| crystal | space group | case | theory | result |
|---|---|---|---|---|
| InZrY₂ | P4/mmm | - | r2SCAN | volume 26.8 Å³/atom |
| BaCa2(CO3)2F2 | Cmcm | O vacancy, site 16h at 0.2 0.16 0.13 | DD-RSH-CAM | transition level above valence band (+2/+1) 3.85 eV; transition level below conduction band (+2/+1) 6.08 eV; transition level above valence band (+1/0) 4.73 eV; transition level below conduction band (+1/0) 5.20 eV; transition level above valence band (0/-1) 7.85 eV; transition level below conduction band (0/-1) 2.09 eV |
| GdZnAsO | P4/nmm | at 600 K | r2SCAN | cubic forces at classical thermal displacements percent of harmonic 25; four phonon percent of heat carrying phonons scattering 14; tunnelling percent of conductivity 6 |
| Ba2Ge5Si3O18 | P-6 | - | r2SCAN | energy above hull 12 meV/atom; cohesive energy 5.64 eV/atom; density 4.43 g/cm³ |
| α-cuprous aluminum tetrachloride | - | n-type conduction | HSE06 + SOC | Seebeck coefficient at 300 K (doping 1e+18 per cm³) -380 μV/K; Seebeck coefficient at 300 K (doping 1e+19 per cm³) -191 μV/K; Seebeck coefficient at 300 K (doping 1e+20 per cm³) -57 μV/K |
| AuAgCs₂Cl₆ | I4/mmm | - | r2SCAN+rVV10 and r2SCAN | electron Frohlich coupling 0.995; electron polaron binding 13 meV; electron polaron mass 0.42 m_e; hole Frohlich coupling 0.787; hole polaron binding 10 meV; hole polaron mass 0.53 m_e |
| ZnIr₄Ca₂As₃ | P4̄m2 | - | r2SCAN | states at the Fermi level 0.46 per eV per atom |
| dizirconium silicide/silicon(001) interface, with interfacial W | - | - | r2SCAN | interface energy 0.72 J/m² |
| Cs3NaZn2Cl8 | P-3m1 | - | r2SCAN+rVV10 | mean Bader charge (Cs) 0.88 e; mean Bader charge (Na) 0.88 e; mean Bader charge (Zn) 1.17 e; mean Bader charge (Cl) -0.73 e |
| NiZrB₄ | Cmmm | - | r2SCAN | magnetic moment 0.00 μB/atom |
| Ta₈Ti₈CsC₈P₄Se₈ | P6̄m2 | - | r2SCAN | magnetic moment 0.00 μB/atom |
| tetradymite-type Sb₂Te₂Se | - | - | r2SCAN+rVV10 | mean linear thermal expansion (1000 K) 15.7 ppm/K |
| Ag₃Zr₆TiHf₂ | Cmmm | - | SevenNet-l3i5 (machine-learned potential) | lowest optical phonon at the zone centre (negative if imaginary) 70.04 cm⁻¹ |
| Cr2O(PO4) | C2/c | - | r2SCAN+U shifted to the HSE06 gap | theoretical onset above band gap 0.04 eV; onset of direct absorption at 10 per μm 2.71 eV; direct absorption at 589 nm 0.00 per μm; efficiency of an ideal solar cell 0.5 μm thick by direct absorption 9.8 % |
| GaAl₃As₃Bi | Pmm2 | - | r2SCAN | formation energy -0.38 eV/atom |
| Ga₂FeMn | Pmmm | - | r2SCAN | bulk modulus 121 GPa |